{"compound": "Zn₃La₅", "space_group": "No. 140", "method": "DFT-r2SCAN", "electrons per atom (filled shells, La 5d)": 2.6, "band centre from the Fermi level (filled shells, La 5d) [eV]": -1.16, "electrons per atom (filled shells, La 4f)": 0.1, "band centre from the Fermi level (filled shells, La 4f) [eV]": -0.70, "electrons per atom (filled shells, Zn 3d)": 9.9, "band centre from the Fermi level (filled shells, Zn 3d) [eV]": -6.98}
{"compound": "Ba2Au3Ga4Bi", "space_group": "P-4m2", "method": "DFT-r2SCAN", "electrons per atom (filled shells, Ga 4p)": 2.4, "band centre from the Fermi level (filled shells, Ga 4p) [eV]": -2.89, "electrons per atom (filled shells, Bi 6s)": 1.7, "band centre from the Fermi level (filled shells, Bi 6s) [eV]": -11.14, "electrons per atom (filled shells, Bi 6p)": 3.4, "band centre from the Fermi level (filled shells, Bi 6p) [eV]": -3.56}